Simulation summary

DFT (r2SCAN) run on C1b MnPtSb finished: smallest principal value of ħω_p = 5.29 eV, ratio of the second-largest to the largest principal plasma energy = 1, total solar absorptance of a smooth, flat surface = 50 %, light transmittance τ_v of a layer of thickness 10 nm under daylight illumination = 46 %, plasmonic quality factor −ε_1/ε_2 at 633 nm = 0.00, 633 nm reflectivity = 25 %
DFT-PBEsol run on InGaNAs (space group Pm) finished: frequency of the lowest Γ-point optical mode (negative values denote imaginary frequencies) = 39.15 cm^-1
r2SCAN shifted to the HSE06 gap run on SrTh(CN2)3 (space group R3) finished: refractive index n (λ → ∞) = 1.83, optical permittivity ε_opt = 3.36, n at 589 nm = 1.88, Δn(λ → ∞) = 0.478, birefringence value (Δn) at λ = 589 nm = 0.529, Abbe number (ν_d) = 24
DFT (r2SCAN) run on Ni12Ge3Sb (space group P4/mmm) finished: imaginary part of the interband dielectric function at 3 eV = 9.0, imaginary part of the interband dielectric function at 5 eV = 8.7
hybrid DFT (HSE06) run on K2MnCl2F4 (space group I4/mmm) finished: theoretical min. direct gap = 3.17 eV
DFT (r2SCAN) run on Pt4AuNi5 (space group P4/mmm), magnetic ordering: ferromagnetic finished: N(E) within ~0.4 eV of E_F = 1.043 states/eV per atom, spin polarization ratio near the Fermi energy = -61.65 %, highest spin moment of any atom = 0.965 μ_B
r2SCAN with HSE06 band edges run on CdS(000-1)/Mo3Ga interface (remark: this method failed its lab check) finished: φ_Bn = 0.61 eV, φ_Bp = 1.56 eV
DFT (r2SCAN) run on PtAl7 (space group Fm-3m) finished: heat of formation = -0.26 eV atom⁻¹
r2SCAN, harmonic run on Sr3(BO3)2 (strontium orthoborate) (space group R-3c) finished: ω_max (r2SCAN) = 1329 cm^-1, r2SCAN minimum phonon frequency ω_min over cell-doubling modes (< 0 if imaginary) = 40 cm^-1, first phonon band gap edge ratio from r2SCAN (upper/lower, 1 when there is no gap) = 1.54, harmonic vibrational heat capacity per unit volume at 298 K calculated with r2SCAN = 2.138 MJ/(m³·K)
DFT (r2SCAN) run on Sr2Ni17 (space group R-3m) finished: Ni 3d orbital occupancy per atom = 8.9, Ni 3d-band center vs. E_F (occupied states) = -2.09 eV
r2SCAN+rVV10 run on MgTaSbO6 (space group P-42_1m) finished: heat of formation = -2.59 eV atom⁻¹
DFT (r2SCAN) run on Ba3CaPd8 (space group R3m) finished: perceptual lightness L* = 78, a* = -5, CIELAB b* = 9, metric chroma C*_ab = 11
DFT (r2SCAN) run on MgIr4 (space group I4/m) finished: elastic stiffness C16 = -29.3 GPa
DFT (r2SCAN) run on RuGa (space group C2/m) finished: Ru-4d N(E_F) per eV per Ru atom = 0.57, Ga-4s N(E_F) per eV per Ga atom = 0.027, Ga-4p N(E_F) per eV per Ga atom = 0.11
DFT-PBEsol run on NbCo4Al5 (space group P4/mmm) finished: cell length a = 2.832 Å, cell parameter along the c axis = 15.36 Å, mass density = 6.250 g/cm3, nearest-neighbor distance averaged over all atoms = 2.487 Å
DFT (r2SCAN) run on ScFeIn2 (space group Cmcm) finished: heat of formation = -0.14 eV atom⁻¹
hybrid DFT (HSE06) run on LiMg2Be8AlN8 (space group C2/m) finished: atomic volume = 7.2 Å^3/atom
r2SCAN+rVV10 run on ordered Cd0.25Zn0.75Se (space group P-4m2), self-trapped hole (remark: no self-trapped carrier was found) finished: self-trapping energy E_ST = 0.00 eV
r2SCAN+rVV10 run on ordered Na0.5Li1.5PaTe3 (space group C2/m) finished: d_NN(Li–Te) = 2.88 Å, d_NN(Pa–Te) = 2.94 Å, d_NN(Na–Te) = 3.20 Å
DFT (r2SCAN) run on Rb2Cu2US4 (space group C2/m) finished: uranium 5f band centre (filled states only, valence band top at zero) = -0.97 eV, S 3p orbital occupancy per atom = 4.8, sulfur 3p band centre (filled states only, valence band top at zero) = -3.70 eV
r2SCAN with spin–orbit coupling run on CoPdB (space group Fdd2) finished: cobalt orbital moment m_orb for S ∥ a = 0.025 μ_B, palladium orbital moment m_orb for S ∥ a = 0.001 μ_B, Pd orbital magnetic moment (spin quantization axis along b) = 0.004 μ_B
DFT (r2SCAN) run on Mn2AuN (space group P2_1/m) finished: Mn 3d orbital occupancy per atom = 5.4, Mn 3d-band center vs. E_F (occupied states) = -3.40 eV, Au 5d orbital occupancy per atom = 9.7, Au 5d-band center vs. E_F (occupied states) = -4.75 eV, N 2p orbital occupancy per atom = 4.5, N 2p-band center vs. E_F (occupied states) = -5.28 eV
r2SCAN+rVV10 run on CsCdZnCl5 (space group C2/c) finished: convex hull distance ΔE_hull = 36 meV/atom, cohesive energy per atom = 2.96 eV atom⁻¹, mass density = 3.51 g/cm3
r2SCAN+rVV10 run on TlCu2AsCl6 (space group R-3) finished: m_e* in the ab plane = 0.57 m_0, electron effective mass along c = 1.0 m_0